Calculated properties

At the r2SCAN level, trigonal Nb$_3$Cr$_8$Al in P3m1, #156 shows a magnetic moment per formula unit of 0.08 μB.
According to r2SCAN+U+rVV10, zinc-blende CoO has a magnetic moment per formula unit of 0.00 μB.
At the PBEsol level, tetragonal La$_2$MnO$_4$ in I4/mmm, #139 shows a magnetic moment per formula unit of 3.57 μB.
At the r2SCAN level, hexagonal TmGeO in P6$_3$mc, #186 (remark: 4f moments left out) shows a magnetic moment per formula unit of 0.00 μB.
At the r2SCAN level, tetragonal CuFeS$_2$ in I$\bar{4}$2d, #122 shows a magnetic moment per formula unit of 0.00 μB.
At the r2SCAN+rVV10 level, triclinic TmLuO$_2$(O$_2$) in P$\bar{1}$, #2 (remark: 4f moments left out) shows a magnetic moment per formula unit of 0.00 μB.
At the r2SCAN+rVV10 level, cubic Heusler Ni$_2$MnGa shows a magnetic moment per formula unit of 4.71 μB.
According to LDA, VGe2Bi in R3m (remark: another spin order may be lower) has a magnetic moment per formula unit of 1.24 μB.
At the PBEsol level, B2 FeRh in Pm$\bar{3}$m, #221 shows a magnetic moment per formula unit of 4.23 μB.
At the r2SCAN level, CaFe2O4-type NaRh$_2$O$_4$ (remark: the magnetic order is undecided) shows a magnetic moment per formula unit of 0.99 μB.
According to rev-vdW-DF2, orthorhombic InAsS$_3$ in Cmc2$_1$, #36 has a magnetic moment per formula unit of 0.00 μB.
At the HSE06 level, cubic K$_6$MgSi$_8$ in Pa$\bar{3}$, #205 shows a magnetic moment per formula unit of 0.00 μB.
At the PBE level, orthorhombic TaNbNi$_2$B$_2$ in Pmn2$_1$, #31 shows a magnetic moment per formula unit of 0.00 μB.
According to r2SCAN+U, tetragonal SrMnGeO$_5$ in P4$_3$, #78 (remark: the magnetic order is undecided) has a magnetic moment per formula unit of 3.00 μB.
At the r2SCAN level, rhombohedral CsLuO$_2$ in R32, #155 shows a magnetic moment per formula unit of 0.00 μB.
According to PBEsol, K2NiF4-type Sr$_2$VO$_4$ (remark: other calculations of this phase find no net moment) has a magnetic moment per formula unit of 0.82 μB.
According to r2SCAN, cubic ReFeCoGe in F$\bar{4}$3m, #216 (remark: another spin order may be lower) has a magnetic moment per formula unit of 3.91 μB.
At the r2SCAN+rVV10 level, GaO in P63/mmc shows a magnetic moment per formula unit of 0.00 μB.
According to r2SCAN, hexagonal V$_3$MoN$_4$ in P6$_3$/mmc, #194 has a magnetic moment per formula unit of 0.00 μB.
According to r2SCAN+D3(BJ), trigonal Mo$_3$VS$_3$Se$_5$ in P3m1, #156 (remark: another spin order may be lower) has a magnetic moment per formula unit of 0.99 μB.
According to HSE06, cubic Cs$_2$RbCrF$_6$ in Fm$\bar{3}$m, #225 has a magnetic moment per formula unit of 3.0 μB.
According to r2SCAN, orthorhombic ZrWMo in Imma, #74 has a magnetic moment per formula unit of 0.00 μB.
At the r2SCAN level, tetragonal VCrMn$_2$ in P4/mmm, #123 shows a magnetic moment per formula unit of 1.0 μB.
According to vdW-DF-cx, monoclinic CsVSe$_2$ in C2/c, #15 has a magnetic moment per formula unit of 1.81 μB.
At the PBEsol level, hexagonal CoGe in P6/mmm, #191 shows a magnetic moment per formula unit of 0.00 μB.
According to PBE, hexagonal Mn$_3$Sn in P6$_3$/mmc, #194 (remark: other calculations of this phase find no net moment) has a magnetic moment per formula unit of 5.22 μB.
At the PBEsol level, tetragonal Fe$_5$Co$_4$Pd in P4/mmm, #123 (remark: another spin order may be lower) shows a magnetic moment per formula unit of 21.0 μB.
At the r2SCAN+U level, KTl2UBr6 in R3 shows a magnetic moment per formula unit of 3.0 μB.
At the r2SCAN level, tetragonal LaNb$_4$O$_6$ in P4/mmm, #123 shows a magnetic moment per formula unit of 0.00 μB.
At the HSEsol level, trigonal KCu$_3$S$_2$ in P$\bar{3}$m1, #164 shows a magnetic moment per formula unit of 0.00 μB.
According to PBEsol, PrVOSe2 in C2/m (remark: another spin order may be lower) has a magnetic moment per formula unit of 4.00 μB.
According to r2SCAN, MgS2 in R-3m has a magnetic moment per formula unit of 0.00 μB.